Calculated properties

crystal  space group  method  result
CoSrKH6  F-43m  r2SCAN+SOC  spin-orbit split-off energy 0.094 eV; spin-splitting energy ΔE (VB) 0.00 meV; conduction-band spin splitting Δc 0.00 meV
Y3SeBr7  P3m1  r2SCAN+SOC  spin-orbit split-off energy 0.39 eV; spin-splitting energy ΔE (VB) 26 meV; spin-splitting coefficient αVB 0.20 eV Å; conduction-band spin splitting Δc 0.00 meV
CuAu-type In0.5Ga0.5As  -  r2SCAN+SOC  spin-orbit split-off energy 0.34 eV; spin-splitting energy ΔE (VB) 0.00 meV; conduction-band spin splitting Δc 0.00 meV; spin-splitting parameter α of the conduction band 0.07 eV Å
NaCl-type strontium telluride  -  r2SCAN+SOC  spin-orbit split-off energy 0.85 eV; spin-splitting energy ΔE (VB) 0.00 meV; spin-splitting coefficient αVB 0.00 eV Å; conduction-band spin splitting Δc 0.00 meV; spin-splitting parameter α of the conduction band 0.00 eV Å
cubic boron arsenide  F-43m  r2SCAN+SOC  spin-orbit split-off energy 0.21 eV; spin-splitting energy ΔE (VB) 0.00 meV; conduction-band spin splitting Δc 0.00 meV
ordered Sn0.25Ge0.5Si0.25  I-42d  r2SCAN+SOC  spin-orbit split-off energy 0.31 eV; spin-splitting energy ΔE (VB) 0.00 meV; spin-splitting coefficient αVB 0.12 eV Å; conduction-band spin splitting Δc 0.00 meV
Ca7SCl12  R-3  r2SCAN+SOC  spin-orbit split-off energy 0.070 eV; spin-splitting energy ΔE (VB) 0.00 meV; spin-splitting coefficient αVB 0.00 eV Å; conduction-band spin splitting Δc 0.00 meV; spin-splitting parameter α of the conduction band 0.00 eV Å
Ga3CuAs2Se2  P-4m2  r2SCAN+SOC  spin-orbit split-off energy 0.13 eV; spin-splitting energy ΔE (VB) 0.00 meV; spin-splitting coefficient αVB 0.11 eV Å; conduction-band spin splitting Δc 0.00 meV; spin-splitting parameter α of the conduction band 0.20 eV Å